{"compound": "a-Nb-Zr-O (cation ratio Nb:Zr = 50:50)", "method": "r²SCAN", "remark": "a learned potential made the glass", "static relative permittivity": 22.413}
{"compound": "P4ON6", "space_group": "Pnnm", "system": "C on O's site", "method": "r2SCAN with HSE06 band edges", "unpaired electron number in the q = +1 state": 1, "unpaired electron number in the q = 0 state": 2, "unpaired electron number in the q = -1 state": 1, "unpaired electron number in the q = -2 state": 0.00}
{"compound": "Sc2PAs", "space_group": "P4/mmm", "system": "neutral Li interstitial, 32-atom cell", "method": "GGA-PBEsol", "density of states within about 0.4 eV of the Fermi energy [states/eV per atom]": 0.168}
{"compound": "yttrium indium hafnium selenide Y3In3HfSe8", "space_group": "R-3m", "method": "r2SCAN + spin-orbit coupling", "valence-band spin splitting [meV]": 0.00, "valence-band spin-splitting strength α_v [eV Å]": 0.00, "spin-splitting energy ΔE (CB) [meV]": 0.00, "conduction band spin splitting parameter α_c [eV Å]": 0.00}
{"compound": "radium gallium nitride Ra3GaN3", "space_group": "P63/m", "method": "r2SCAN+rVV10", "average QTAIM atomic volume of Ra [Å3]": 32.9, "average QTAIM atomic volume of Ga [Å3]": 14.6, "average QTAIM atomic volume of N [Å3]": 19.4}
{"compound": "Cs2AgMnSe4", "space_group": "Fddd", "method": "r2SCAN+rVV10", "V_zz(Cs) [×10²¹ V/m²]": 7.64, "Cs-site field-gradient asymmetry parameter": 0.73, "magnitude of the Cs quadrupole coupling constant [MHz]": 0.634, "highest pure quadrupole resonance frequency of cesium [MHz]": 0.128, "V_zz(Ag) [×10²¹ V/m²]": -3.63, "Ag-site field-gradient asymmetry parameter": 0.22}
{"compound": "Sr-Ir-Au-Al compound Sr2IrAuAl4", "space_group": "Amm2", "method": "r²SCAN", "distance between the nearest iridium and aluminum atoms [Å]": 2.52, "distance between the nearest gold and aluminum atoms [Å]": 2.62, "distance between the nearest strontium and iridium atoms [Å]": 3.08, "distance between the nearest strontium and gold atoms [Å]": 3.16}
{"compound": "manganese cobalt aluminum boride Mn2CoAl2B2", "space_group": "Cmmm", "method": "r²SCAN", "magnetization M [Bohr magnetons per atom]": 0.00}